Within r²SCAN, cubic double perovskite strontium aluminum niobate is found to have a cell volume of 472.6 Å³, a number of formula units Z of 4 and a volume per atom of 11.82 Å³.